DFT results

face-centered cubic Pd by DFT (PBEsol) => unit cell volume (4 atoms) 58.09 Å³
KTiF5 (space group Ima2, No. 46) by r2SCAN meta-GGA => unit cell volume 407.4 Å³, number of atoms in the cell 28, volume per atom 14.55 Å³